Q: What does HSE06 hybrid DFT give for SrLiRb2Br5 in Cmc21?
A: The theoretical lowest direct bandgap is 5.54 eV, the bandgap calculated with spin–orbit coupling (SOC) is 5.38 eV and the theoretical direct band gap with SOC is 5.38 eV.

Task: estimate the r2SCAN meta-GGA result for RhV2Ta in Ama2.
Answer: unscreened Drude ħω_p 3.56 eV, lowest of the three principal unscreened plasma energies 3.49 eV, lowest plasmon excitation energy 10.79 eV, plasmonic FOM (−Re ε/Im ε) at 633 nm 0.23, solar absorptivity of the opaque material 33 % and visible transmittance T_vis at a film thickness of 10 nm 11 %

Q: What does r2SCAN meta-GGA give for InSc3S in Pnma?
A: The mean Bader basin volume V_Bader of Sc is 14.0 Å^3, the mean Bader basin volume V_Bader of In is 39.6 Å^3 and the mean Bader basin volume V_Bader of S is 24.9 Å^3.

Q: What does r²SCAN+rVV10 give for amorphous Ti64Si36 oxide (remark: a learned potential made the glass)?
A: The mass density is 3.217 g/cm³, the modulus of elasticity is 93.210 GPa, the mean cation coordination number is 4.825, the mean bond length ⟨d⟩ is 1.828 Å and the energy of formation from the elements is -3.151 eV/atom.

Q: What does r²SCAN+rVV10 give for the Mo2C(101)/BaZnO2(10-10) interface (remark: this method failed a lab check: work of separation)?
A: The work per unit area to separate the interface into two free surfaces is 3.04 J m⁻².

Q: What does HISS give for NiLaO2 in P4/mmm (remark: doubtful)?
A: The C44 is 38.84 GPa, the max. atomic spin moment m_s is 0.999 μB, the Hill-averaged Poisson ratio is 0.311, the isotropic aggregate V_P is 5.916 km/s, the isotropic aggregate V_S is 3.100 km/s and the Debye characteristic temperature from elastic data is 437.6 K.

Q: What does r2SCAN meta-GGA give for a neutral O vacancy in CaCu3Ru4O12 in Im-3 (O-rich)?
A: The formation energy E_f is 3.6 eV.

Q: What does PBEsol+DMFT give for TiAl8 in I4/mmm?
A: The max. long-lived d moment (PM state) is 0.254 μB, the largest unscreened (instantaneous) d-shell local moment is 1.693 μB and the quasiparticle mass enhancement is 1.094.

Task: estimate the r²SCAN+U result for GaInNiO4 in Imma.
Answer: m*_DOS (electrons) 0.26 m_0, conduction-band effective DOS at 300 K 3.3e+18 cm⁻³, energy separation to the next conduction band of the same spin 1.72 eV, hole mass 2.1 m_0, DOS effective mass m*_DOS (holes) 5.1 m_0 and effective density of states in the valence band at 300 K 2.9e+20 cm⁻³

Task: estimate the r2SCAN meta-GGA result for ZnPdLaGe2 in I-4m2 (-2% (110) biaxial strain).
Answer: a 4.267 Å, length of lattice vector c 10.42 Å, ρ 7.990 g/cm³, mean nearest-neighbor separation 2.647 Å, d_min(La–first shell) 3.206 Å and maximum first-shell bond length around lanthanum 3.366 Å

Task: estimate the r2SCAN meta-GGA result for the Al6Au3Co(11-20) surface in P3m1 (8.5 Å thick).
Answer: work function Φ 4.7 eV

Q: What does DFT (PBEsol) give for BaSn2Ge2 in I4/mmm?
A: The average volume per atom is 28 Å^3/atom.

Task: estimate the r²SCAN+rVV10 result for GaInZnTe2Se2 in P1.
Answer: elastic stiffness C24 -7.5 GPa, elastic stiffness C25 -0.2 GPa, elastic stiffness C26 -0.3 GPa, elastic stiffness C34 -6.1 GPa, elastic stiffness C35 -0.2 GPa and elastic stiffness C36 0.0 GPa

Q: What does r2SCAN meta-GGA give for InZn5Sr2 in Cmcm?
A: The shortest Zn–Zn distance is 2.57 Å, the shortest Zn–In bond length is 2.78 Å and the shortest Sr–Zn bond length is 3.23 Å.

Q: What does r²SCAN+rVV10 give for C8H10BaN2O7 in C2/c?
A: The modulus of the nitrogen nuclear quadrupole coupling e²Qq/h is 4.11 MHz and the highest ν_NQR(N) is 3.17 MHz.

Q: What does r2SCAN meta-GGA give for CoTiSc in P-62m?
A: The average volume per atom is 16 Å^3/atom.